Rb2MnCrS4 (Fddd) by r2SCAN+rVV10 → isochoric heat capacity (50 K) 74.4 J/(mol K), isochoric heat capacity (100 K) 122.4 J/(mol K), isochoric heat capacity (200 K) 166.4 J/(mol K), isochoric heat capacity (298 K) 182.4 J/(mol K), isochoric heat capacity (600 K) 194.4 J/(mol K), isochoric heat capacity (1000 K) 197.6 J/(mol K)
intermetallic YScRh4Ga2 (P4/mmm) by r2SCAN → energy above hull 37 meV/atom, cohesive energy 5.38 eV/atom, states at Fermi level 0.15 per eV per atom, unenhanced Sommerfeld coefficient 2.80 mJ/(mol K²), density 9.10 g/cm³
amorphous Zr65W14Cu12Si9 by r2SCAN (remark: a learned potential made the glass) → vibrational entropy at 300 K 4.44 k_B per atom, zero-point energy 28.0 meV/atom
FeSbTe (P2_1/c) by r2SCAN → isochoric heat capacity (50 K) 21.3 J/(mol K), isochoric heat capacity (100 K) 48.3 J/(mol K), isochoric heat capacity (200 K) 66.0 J/(mol K), isochoric heat capacity (298 K) 70.8 J/(mol K), isochoric heat capacity (600 K) 73.8 J/(mol K), isochoric heat capacity (1000 K) 74.4 J/(mol K)
calcium gold phosphide (CaAu2P) (Cm) by r2SCAN → energy above hull 83 meV/atom, cohesive energy 3.76 eV/atom, states at Fermi level 0.43 per eV per atom, unenhanced Sommerfeld coefficient 4.08 mJ/(mol K²), density 8.88 g/cm³, formation energy with spin-orbit coupling -0.694 eV/atom
intermetallic ZrPd3 (I4/mmm), (100) surface, thickness t = 4.0 Å by PBEsol+DMFT → electronic heat capacity coefficient γ 5.340 mJ/(mol K²)
intermetallic Y2Ir3PtAl4 (P-4m2) by r2SCAN → energy above hull 56 meV/atom, cohesive energy 6.00 eV/atom, states at Fermi level 0.45 per eV per atom, unenhanced Sommerfeld coefficient 10.6 mJ/(mol K²), density 9.84 g/cm³, formation energy with spin-orbit coupling -1.020 eV/atom
intermetallic Sr3Pd4In7 (C2/m) by r2SCAN → energy above hull 29 meV/atom, cohesive energy 3.41 eV/atom, states at Fermi level 0.37 per eV per atom, unenhanced Sommerfeld coefficient 12.3 mJ/(mol K²), density 7.45 g/cm³